Calculated properties

Calculations on CrVO3 [R-3] with r2SCAN meta-GGA yield a volume of the unit cell (hexagonal axes, 30 atoms) of 294.3 Å³.
With r2SCAN meta-GGA, we obtain for Au7Mg3 [C2/m, No. 12] a cell volume V of 346.8 Å³, a number of atoms in the cell of 20 and a volume per atom of 17.34 Å³.
With r2SCAN meta-GGA, we obtain for SnIr2LiGe2 [P63/mmc, No. 194] a volume of the unit cell (12 atoms) of 189.7 Å³.
Calculations on Pb2Na2S3 [C2/m, No. 12] with LC-ωPBE yield a unit cell volume of 394.0 Å³ and a number of atoms in the cell of 14.
Calculations on Pt2MoSi3 [Pmc21, No. 26] with PET-OMAD-S (machine-learned potential) yield a unit cell volume of 174.3 Å³ and a number of atoms in the cell of 12.
With r2SCAN meta-GGA, we obtain for YGe2 [Cmcm] a cell volume (Z = 4) of 257.9 Å³.
With DFT (PBE), we obtain for K6Sb7As7 [P3] a volume of the conventional unit cell of 833.6 Å³ and a number of atoms in the cell of 20.
With r2SCAN+rVV10, we obtain for CaLiBr3 [P21/m, No. 11] a unit-cell volume of 289.3 Å³ and a number of formula units Z of 2.
With DFT (PBE), we obtain for Al4CoRu [R-3m, No. 166] a unit cell volume (hexagonal axes) of 288.4 Å³ and a number of atoms in the cell of 18.
With r2SCANh, we obtain for HgCdSeTe [P3m1, No. 156] a volume of the unit cell of 255.7 Å³ and a number of atoms in the cell of 8.
Calculations on ZnSr2Ba2 [P4/mmm, No. 123] with PET-OMat-S (machine-learned potential) yield a unit cell volume (Z = 1) of 264.2 Å³ and a volume per atom of 52.84 Å³.
With r2SCAN meta-GGA, we obtain for Pd2LaMg [R-3m, No. 166] a volume of the conventional unit cell (hexagonal axes, 12 atoms) of 261.3 Å³.
With r2SCAN meta-GGA, we obtain for vanadium(IV) oxide [P42nm, No. 102] a cell volume V (Z = 2) of 58.50 Å³.
Calculations on B2 MgAg [Pm-3m] with PBE+D4 yield a volume of the unit cell (Z = 1) of 36.41 Å³.
With r2SCAN+U, we obtain for nickel(II) tellurite [Pnma, No. 62] a unit cell volume of 234.8 Å³ and a number of atoms in the cell of 20.
With PET-MAD-S 1.6 (machine-learned potential), we obtain for Al2AgLiTe4 [I-4, No. 82] a unit-cell volume (16 atoms) of 483.9 Å³ and a volume per atom of 30.24 Å³.